At the HISS level, Ge3 Pb1 Se2 Te2 (#8) shows a unit cell volume (Z = 2) of 440.5 Å³ and a volume per atom of 27.53 Å³.
At the PET-OMat-S (machine-learned potential) level, Al1 Sn3 Ta2 (#42) shows a unit cell volume (Z = 4) of 545.5 Å³.